Calculated properties

crystal; symmetry; functional; cell volume V (10 atoms) [Å³]
Sr2TiSnO6; P4/mmm; rigid-ion Morse (force field); 127.5